Computed values

compound  space group  method  remark  ΔE relative to the Fmm2 configuration [meV per atom]
AgAuAl  #63  TM  doubtful: it includes the strain energy of another functional's geometry  -12.66